Simulation summary

With AM05, we obtain for B2 RhAl (space group Pm-3m) a density of states within about 0.2 eV of the Fermi level of 0.263 states/eV per atom, a mean Fermi velocity of 5.740 10⁵ m/s, a Drude plasma energy (mean over directions) of 4.918 eV and a resistivity times mean free path, ρλ (mean over directions) of 17.00 10⁻¹⁶ Ω m².

Calculations on the (010) facet of TiMoCo (space group Ima2) (5.8 Å slab) with DFT-r2SCAN yield a density of states within about 0.2 eV of the Fermi level of 1.371 states/eV per atom.

With LDA (VWN), we obtain for ScAg<sub>2</sub> (space group I4/mmm) (fixed ScCu<sub>2</sub> cell) a density of states within about 0.2 eV of the Fermi level of 0.326 states/eV per atom and a mean Fermi velocity of 5.609 10⁵ m/s.

Calculations on TaAl3 (space group P4/mmm) with DFT (LDA) yield a density of states within about 0.2 eV of the Fermi level of 0.414 states/eV per atom and a mean Fermi velocity of 5.897 10⁵ m/s.

With DFT-PBEsol, we obtain for Ti<sub>2</sub>NbTaN<sub>4</sub> (space group Cmmm) (fixed Ti<sub>2</sub>NbVN<sub>4</sub> cell) a density of states within about 0.2 eV of the Fermi level of 0.382 states/eV per atom.

Calculations on L12 Pt3Sn (space group Pm-3m) with DFT-PBEsol yield a density of states within about 0.2 eV of the Fermi level of 0.306 states/eV per atom, a mean Fermi velocity of 3.081 10⁵ m/s, a shear modulus (Hill average) of 69.27 GPa, a Young's modulus (Hill average) of 188.9 GPa, an elastic constant C11 of 306.9 GPa and an elastic constant C12 of 193.3 GPa.

With DFT-r2SCAN, we obtain for Ca3In2 (space group P4/mbm) (remark: doubtful) a density of states within about 0.2 eV of the Fermi level of 0.623 states/eV per atom.

With DFT-PBE, we obtain for NbMoGe<sub>4</sub> (space group P4/mmm) a density of states within about 0.2 eV of the Fermi level of 0.341 states/eV per atom.

Calculations on MoGe (space group P-6m2) with DFT-PBE yield a density of states within about 0.2 eV of the Fermi level of 0.400 states/eV per atom and a mean Fermi velocity of 3.950 10⁵ m/s.

Calculations on SnGe (space group F-43m) (+0.8% biaxial strain in the (001) plane) with DFT (LDA) yield a density of states within about 0.2 eV of the Fermi level of 0.065 states/eV per atom.

Calculations on LaRu2Si2 (space group I4/mmm) with optB88-vdW yield a density of states within about 0.2 eV of the Fermi level of 0.442 states/eV per atom.

Calculations on L10 NiFe (space group P4/mmm) with RPBE yield a density of states within about 0.2 eV of the Fermi level of 0.583 states/eV per atom, a mean Fermi velocity of 4.825 10⁵ m/s, a spin polarisation near the Fermi level of -44.23 % and a largest spin moment on one atom of 2.665 μB. Measurements on Fe0.5Ni0.5 (alloy, Fm-3m) find an ordered moment of 2.54 μB (single crystal, for Fe, 300 K, disordered, neutron scattering).